According to r2SCAN meta-GGA, hexagonal LiBaBr₃ in #190 has a unit cell volume of 570.0 Å³ and a number of atoms in the cell of 20.

At the r2SCAN meta-GGA level, rhombohedral Pb₃Nb₄O₁₃ in #160 shows a unit cell volume (hexagonal axes) of 898.2 Å³ and a number of atoms in the cell of 60.